Compound	Space group	Theory	Result
SnGe2O4	#135	DFT-r2SCAN	Vzz at the Sn nucleus 2.55 ×10²¹ V/m²; Sn quadrupolar asymmetry parameter ηQ 0.82; Vzz at the Ge nucleus -12.9 ×10²¹ V/m²; Ge quadrupolar asymmetry parameter ηQ 0.20; magnitude of the Ge quadrupole coupling constant 61.1 MHz; highest NQR transition frequency for Ge 10.2 MHz
Zr9Re4P	P63/mmc	DFT-r2SCAN	Vzz at the P nucleus -2.35 ×10²¹ V/m²; P quadrupolar asymmetry parameter ηQ 0.00
Sc2RhPd	#123	DFT-r2SCAN	Vzz at the Pd nucleus 0.26 ×10²¹ V/m²; Pd quadrupolar asymmetry parameter ηQ 0.00; magnitude of the Pd quadrupole coupling constant 4.16 MHz; highest NQR transition frequency for Pd 1.25 MHz
HfZrCo	#70	DFT-r2SCAN	Vzz at the Hf nucleus -20.3 ×10²¹ V/m²; Hf quadrupolar asymmetry parameter ηQ 0.98; magnitude of the Hf quadrupole coupling constant 1658 MHz; highest NQR transition frequency for Hf 318 MHz; Vzz at the Zr nucleus -7.29 ×10²¹ V/m²; Zr quadrupolar asymmetry parameter ηQ 0.74
CaLa3As4	Pm-3m	r2SCAN+rVV10	Vzz at the Ca nucleus 0.00 ×10²¹ V/m²; Vzz at the La nucleus -1.44 ×10²¹ V/m²; La quadrupolar asymmetry parameter ηQ 0.00; magnitude of the La quadrupole coupling constant 7.18 MHz; highest NQR transition frequency for La 1.54 MHz
BaGaB4O8(OH)·H2O	C2/c	DFT-r2SCAN	Vzz at the Ba nucleus 9.84 ×10²¹ V/m²; Ba quadrupolar asymmetry parameter ηQ 0.60; magnitude of the Ba quadrupole coupling constant 56.1 MHz; highest NQR transition frequency for Ba 29.7 MHz; Vzz at the Ga nucleus -2.16 ×10²¹ V/m²; Ga quadrupolar asymmetry parameter ηQ 0.48
Ni3ZnB2	#12	DFT-r2SCAN	Vzz at the Zn nucleus -3.85 ×10²¹ V/m²; Zn quadrupolar asymmetry parameter ηQ 0.18; magnitude of the Zn quadrupole coupling constant 11.4 MHz; highest NQR transition frequency for Zn 3.38 MHz
CsCeHgBr6	#149	r2SCAN+rVV10	Vzz at the Cs nucleus -2.70 ×10²¹ V/m²; Cs quadrupolar asymmetry parameter ηQ 0.00; magnitude of the Cs quadrupole coupling constant 0.224 MHz; highest NQR transition frequency for Cs 0.048 MHz; Vzz at the Br nucleus 14.6 ×10²¹ V/m²; Br quadrupolar asymmetry parameter ηQ 0.69